{"formula": "V₂O₅", "sg": "Pnma", "xc": "r2SCAN+U+rVV10", "shear modulus [GPa]": 36, "Young's modulus [GPa]": 89}
{"formula": "In₂AlN₃", "sg": "Cmc2₁", "xc": "evGW0 from r2SCAN", "least direct gap by evGW0 [eV]": 2.30}
{"formula": "Fr₂DyAgF₆", "sg": "Fm3̄m", "xc": "DFT-HSE06", "remark": "4f levels left out", "calculated least direct gap [eV]": 5.38, "calculated band gap with spin-orbit coupling [eV]": 5.02, "calculated least direct gap with spin-orbit coupling [eV]": 5.29}
{"formula": "La₂SiO₅", "sg": "C2/c", "case": "electrons as charge carriers", "xc": "r2SCAN with spin–orbit coupling", "Seebeck coefficient at 900 K (doping 1e+18 per cm³) [μV/K]": -729, "Seebeck coefficient at 900 K (doping 1e+19 per cm³) [μV/K]": -531, "Seebeck coefficient at 900 K (doping 1e+20 per cm³) [μV/K]": -335, "Seebeck coefficient at 900 K (doping 1e+21 per cm³) [μV/K]": -154}
{"formula": "ZnTiF₆", "sg": "R3̄", "xc": "DFT-r2SCAN", "hole mass (in the ab plane) [m_e]": 2.9, "hole mass (along c) [m_e]": 3.6}
{"formula": "K₄As₃", "sg": "Cmcm", "xc": "r2SCAN+rVV10", "energy above hull [meV/atom]": 6, "cohesive energy [eV/atom]": 2.41, "density [g/cm³]": 2.81}
{"formula": "BaYCuTe₃", "sg": "Cmcm", "xc": "r2SCAN+rVV10", "binding energy of a hydrogen-like donor [meV]": 38.9, "orbital radius of a hydrogen-like donor [Å]": 12.0, "static permittivity that screens a point charge": 15.4}
{"formula": "Ti₁₅Te₁₀Br₂", "sg": "P1̄", "case": "two solute atoms far from each other", "xc": "DFT-HSE06", "density of states within about 0.4 eV of the Fermi level [states/eV per atom]": 0.537}
{"formula": "TiRu (100)/TbAs (100) interface", "xc": "r2SCAN+rVV10", "work of separation [J/m²]": 2.69, "shortest distance across [Å]": 2.48, "contact potential [eV]": -0.0913}
{"formula": "L12 ScPt3", "sg": "Pm-3m", "xc": "DFT-r2SCAN", "electron phonon coupling lambda": 0.33, "three lowest branches share of lambda [%]": 45, "superconducting temperature [K]": 0.00, "superconducting temperature anisotropic [K]": 0.00, "Sommerfeld coefficient with phonon enhancement [mJ/(K² mol of formula units)]": 9.4, "states of both spins at Fermi level [per eV per atom]": 0.75}
{"formula": "BaTiF₆ (011̄2)/ferroelectric orthorhombic HfO₂ (110) interface, coincidence cell 2", "xc": "r2SCAN+rVV10 with HSE06 band edges", "valence offset (film less substrate) [eV]": -2.33, "conduction offset (film less substrate) [eV]": -1.73}
{"formula": "MgFeVO₄", "sg": "P4₁", "xc": "r2SCAN+U", "mean electron effective mass [electron masses]": 3.40}